Calculated properties

Y2NBrF (P-3m1, no. 164); r²SCAN+D4; sliding energy barrier: 0.77 meV Å⁻²; barrier height for layer gliding (at the higher-barrier gap where there are two): 0.77 meV Å⁻²
trigonal GeSb2Te4; r²SCAN+D4; sliding energy barrier: 1.99 meV Å⁻²; barrier height for layer gliding (at the higher-barrier gap where there are two): 1.99 meV Å⁻²
TiS3 (P2_1/m, no. 11); r²SCAN+D4; sliding energy barrier: 2.28 meV Å⁻²; barrier height for layer gliding (at the higher-barrier gap where there are two): 2.28 meV Å⁻²
1T-HfS2; rev-vdW-DF2; sliding energy barrier: 2.61 meV Å⁻²; barrier height for layer gliding (at the higher-barrier gap where there are two): 2.61 meV Å⁻²